Simulation summary

compound & space group & case & method & remark & result \\
\hline
monoclinic Ag$_2$Al$_2$TeS$_3$ & C2, No. 5 & Te vacancy, under the most favorable growth conditions for the defect & r²SCAN with HSE06 band edges & - & defect formation energy of the +2 charge state for E$_F$ at the valence band edge 0.35 eV; defect formation energy of the +1 charge state for E$_F$ at the valence band edge 1.98 eV; defect formation energy of the 0 charge state for E$_F$ at the valence band edge 2.22 eV; defect formation energy of the -1 charge state for E$_F$ at the valence band edge 4.15 eV; defect formation energy of the -2 charge state for E$_F$ at the valence band edge 6.45 eV \\
BaZn(BO3)F & P-6 & K on Ba's site, in the growth that favours it most & r²SCAN with HSE06 band edges & further charges may be stable & defect formation energy of the 0 charge state for E$_F$ at the valence band edge 1.58 eV; defect formation energy of the -1 charge state for E$_F$ at the valence band edge 2.78 eV \\